First-principles data

Q: What does r²SCAN+rVV10 give for rhombohedral SrAu8Bi3 in R3m?
A: The magnetic moment is 0.00 μB/atom.

Task: estimate the r²SCANh result for monoclinic BeMnAlBO6 in P2_1/c.
Answer: magnetic moment 0.00 μB/atom

Q: What does r2SCAN give for monoclinic Mo2Ni3Ir4 in C2/m?
A: The magnetic moment is 0.05 μB/atom.

Q: What does r2SCAN give for monoclinic Hg2MoO4 (mercury(I) molybdate) in P2/c?
A: The magnetic moment is 0.00 μB/atom.

Task: estimate the r2SCAN result for orthorhombic Mn6CoRu in Cmmm.
Answer: magnetic moment 1.11 μB/atom

Q: What does r²SCAN+rVV10 give for CrTe3 in P-1?
A: The magnetic moment is 0.00 μB/atom.

Q: What does AM05 give for D019 Fe3Ga in P63/mmc (-1.5% biaxial strain in the (0001) plane)?
A: The magnetic moment is 1.59 μB/atom.

Q: What does r2SCAN give for rhombohedral ordered K0.5Na0.5Cl in R-3m?
A: The magnetic moment is 0.00 μB/atom.

Task: estimate the LDA+U result for tetragonal Tl2MnF4 in I4/mmm (using the Cs2MnF4 cell parameters).
Answer: magnetic moment 0.71 μB/atom

Task: estimate the r2SCAN result for Ba4O3 in R-3m.
Answer: magnetic moment 0.00 μB/atom

Task: estimate the r2SCAN result for tetragonal NdPd2Sn2 in I4/mmm (remark: doubtful: the cell isn't fully relaxed).
Answer: magnetic moment 0.74 μB/atom

Task: estimate the r²SCAN+U result for monoclinic Tl3PuBr6 in P2_1/c.
Answer: magnetic moment 0.50 μB/atom

Task: estimate the r2SCAN result for Ti2ZnSb3 in P-4m2.
Answer: magnetic moment 0.00 μB/atom

Q: What does r2SCAN give for hexagonal Tl2Nb3HS6 in P6_3/mcm?
A: The magnetic moment is 0.00 μB/atom.

Task: estimate the r²SCAN+rVV10 result for monoclinic NaSbI4 in P2/c.
Answer: magnetic moment 0.00 μB/atom

Task: estimate the r2SCAN result for tetragonal K4IrO5 in I4.
Answer: magnetic moment 0.00 μB/atom